Q: What does r²SCAN give for Sn$_{4}$In$_{2}$Sr$_{3}$ [C2/m]?
A: The n(Sn 5p) per atom summed over filled states is 3.3 and the Sn 5p-band center vs. E$_{F}$ (occupied states) is -2.35 eV.